Simulation summary

Formula  Symmetry  Theory  Remark  Result
rhombohedral PtTe (0001) contact to tetragonal ZrO$_2$ (001)  -  r2SCAN+rVV10 with HSE06 band edges  this method failed a lab check: a barrier's change between two metals on one substrate  electron barrier 2.30 eV; hole barrier 3.39 eV
Mg$_3$PtO$_2$(BO$_3$)$_2$  C2/m  DFT-r2SCAN  -  energy above hull 0.0 meV/atom; cohesive energy 5.72 eV/atom; density 5.07 g/cm³; formation energy with spin-orbit coupling -2.447 eV/atom